Simulation summary

| crystal | expt. | theory | remark | result |
|---|---|---|---|---|
| Fm-3m NiSi2(110) on I-42d CdGeAs2(100) | - | r2SCAN+rVV10 with HSE06 band edges | this method failed a lab check: a barrier's change between two metals on one substrate | electron barrier height 0.285 eV; hole barrier height 0.169 eV |
| Ga₀.₈Sr₀.₂O₁.₄ in contact with GaN | - | r2SCAN with hybrid band edges | a learned potential made the glass; this method failed a lab check: barrier for electrons | band offset CBM(Ga₀.₈Sr₀.₂O₁.₄) − CBM(GaN) 0.726 eV |
| Pt(100) (Fm3̄m)/SiC(100) (F4̄3m) interface | Pt on SiC (4H): Schottky barrier for electrons 1.39 eV ((0001) face, n-type, ideality 1.01, I-V) | r2SCAN+rVV10 with HSE06 band edges | this method failed a lab check: a barrier's change between two metals on one substrate | electron barrier height 0.58 eV; hole barrier height 1.65 eV |
| AlN(101̄0) contacted by Ti₃Cu₄ | - | r2SCAN with HSE06 band edges | this method failed its lab check | electron barrier height 2.37 eV; hole barrier height 3.24 eV |
| Pb(001) on CaO(001) (rock salt structure) | - | r2SCAN+rVV10 with HSE06 band edges | - | electron barrier height 3.00 eV |
| Mo(111)–monolayer SnS₂ interface | - | r2SCAN+rVV10 with HSE06 band edges | the sheet didn't stay whole; this method failed a lab check: a barrier's change between two contacts, against spectra | electron barrier height 0.922 eV; hole barrier height 1.542 eV |
| monolayer PtTe2 on Rh(111) | - | r2SCAN+rVV10 with HSE06 band edges | the sheet didn't stay whole; this method failed a lab check: a barrier's change between two contacts, against spectra | electron barrier height 1.06 eV; hole barrier height -0.411 eV |
| P63/mmc Ti3AlC2(0001) on Pmc21 ScAlN2(010) [wurtzite (10-10)] | - | r2SCAN+rVV10 with HSE06 band edges | this method failed a lab check: a barrier's change between two metals on one substrate | electron barrier height 1.40 eV; hole barrier height 2.81 eV |